Calculated properties

1. La2PtAuGa4Al8 (I4/mmm, No. 139): DFT-HSE06 (remark: doubtful) C12 62.22 GPa